Simulation summary

r2SCAN meta-GGA predicts that TaNbC (space group P3m1) has a unit cell volume (Z = 1) of 41.88 Å³ and a volume per atom of 13.96 Å³.
r2SCAN meta-GGA predicts that FeRh36Sn23 (space group R3) has a unit cell volume (hexagonal axes, 180 atoms) of 3181 Å³ and a volume per atom of 17.67 Å³.
DFT (PBEsol) gives Pt2Pd8Bi (space group C2/m) a conventional cell volume of 337.6 Å³, a number of atoms in the cell of 22 and a volume per atom of 15.35 Å³.
r2SCAN meta-GGA gives Ti3ZnB4 (space group Pmmm) a conventional cell volume (Z = 1) of 80.96 Å³.
r²SCAN+rVV10 predicts that RaCuAs (space group P63/mmc) has a unit-cell volume (Z = 2) of 157.7 Å³.
DFT (PBE) predicts that HfRuTe (space group F-43m) has a volume of the unit cell (Z = 4) of 249.8 Å³ and a volume per atom of 20.82 Å³.
r2SCAN meta-GGA predicts that CaCo3Cu5 (space group P3m1) has a unit cell volume of 962.6 Å³ and a number of formula units Z of 8.
PET-MAD-S 1.6 (machine-learned potential) predicts that Ba3S2Se (space group P-3m1) has a unit cell volume (Z = 1) of 205.1 Å³ and a volume per atom of 34.18 Å³.
r2SCAN meta-GGA gives Cu3Au-type CrPt3 a unit cell volume of 59.28 Å³ and a number of atoms in the cell of 4.
DFT (PBEsol) gives MgSeO4 (space group I-4) a unit cell volume (12 atoms) of 225.1 Å³.
optPBE-vdW gives MgZnHf4In6 (space group C2/m) a unit-cell volume of 514.8 Å³, a number of formula units Z of 2 and a volume per atom of 21.45 Å³.
r2SCAN meta-GGA predicts that Nb4SiC2 (space group Cmcm) has a unit-cell volume of 381.9 Å³ and a number of atoms in the cell of 28.